Simulation summary

crystal; space group; functional; result
CoNiSn2; P4/mmm; DFT-LDA; lowest zone-centre optic mode frequency (negative when imaginary) 69.80 cm^-1
HfTiH3; R3m; r²SCAN; magnetic moment 0.0 μB per atom